Computed values

Cr1 In2 Se6 Zr2 (space group C2/m)
functional: r2SCAN+rVV10
cell volume V (22 atoms): 569.1 Å³
volume per atom: 25.87 Å³

Nb1 Si1 Ti2 (space group P4_2/n)
functional: r²SCAN
cell volume V: 527.0 Å³
number of formula units Z: 8

S2 Sc2 Se1 (space group Fddd)
functional: r2SCAN+rVV10
cell volume V (Z = 16): 1761 Å³
volume per atom: 22.01 Å³

Co2 Ge2 La1 (space group I4/mmm)
functional: PBEsol
cell volume V: 165.4 Å³
number of formula units Z: 2
volume per atom: 16.54 Å³

Br3 Ca1 Cd2 Sb1 (space group P4/mmm)
functional: mBEEF
cell volume V: 218.5 Å³
number of atoms in the cell: 7

B1 C1 Ni1 Y1 (space group P4/nmm)
functional: r²SCAN
cell volume V: 96.32 Å³
number of atoms in the cell: 8

rhombohedral double perovskite Ba2BiSbO6
functional: PBEsol+U+D3(BJ)
cell volume V (hexagonal axes, Z = 3): 456.8 Å³

ordered PbSe0.5Te0.5 (space group R-3m)
functional: PBEsol
cell volume V (hexagonal axes): 367.8 Å³
number of atoms in the cell: 12

MoSi2-type TaNi2
functional: r²SCAN
cell volume V (Z = 2): 77.40 Å³

Ag1 Hf2 Zr1 (space group P4/mmm)
functional: LDA
cell volume V (Z = 1): 78.27 Å³
volume per atom: 19.57 Å³

In2TeS (space group Fdd2)
functional: PBE
cell volume V: 1993 Å³
number of formula units Z: 16

Al1 P1 Sb1 Tl1 (space group P3m1)
functional: PET-MAD-S 1.6 (machine-learned potential)
cell volume V: 112.1 Å³
number of atoms in the cell: 4

Sc3Zn2Al (space group Cmmm)
functional: PBEsol
cell volume V (12 atoms): 219.2 Å³
volume per atom: 18.27 Å³

K (space group P63/mmc)
functional: r²SCAN
cell volume V: 307.1 Å³
number of atoms in the cell: 4

KEuCr2O6 (space group P4/mmm)
functional: r²SCAN
cell volume V (10 atoms): 108.8 Å³

C1 Ge1 Si1 Sn1 (space group P3m1)
functional: PET-MAD-S 1.6 (machine-learned potential)
cell volume V (Z = 1): 73.82 Å³
volume per atom: 18.46 Å³